| crystal | symmetry | functional | result |
|---|---|---|---|
| orthorhombic CaGe3 | Cmcm | DFT-r2SCAN | G-modulus 36 GPa; Young's modulus (Y) 89 GPa |
| rhombohedral MnTeS | R-3m | r2SCAN+rVV10 | shortest Mn–S bond length 2.37 angstrom; shortest Mn–Te bond length 2.69 angstrom |